Computed values

Compound, Theory, Remark, Effective work function [eV]
crystalline NbTiN2 on top of a-HfO2, DFT (r2SCAN), a learned potential made the glass; this method failed its lab check, 3.774
"crystalline Ta3Be on top of a-HfO2, interfacial oxygen 4.5 nm⁻²", DFT (r2SCAN), a learned potential made the glass; this method failed its lab check, 3.820
crystalline TaAlC2 on top of a-ZrO2, DFT (r2SCAN), a learned potential made the glass; this method failed its lab check, 4.400
crystalline Cr3W on top of a-Al2O3, DFT (r2SCAN), a learned potential made the glass; this method failed its lab check, 4.316
NiRu on top of a-Al2O3, DFT (r2SCAN), a learned potential made the glass; this method failed a lab check: effective work function on HfO₂, 4.464
Sr3Pt on top of a-Al2O3, DFT (r2SCAN), a learned potential made the glass; this method failed a lab check: effective work function on HfO₂, 3.15
Zn3Sn on amorphous HfO2, DFT (r2SCAN), a learned potential made the glass; this method failed a lab check: effective work function on HfO₂, 3.98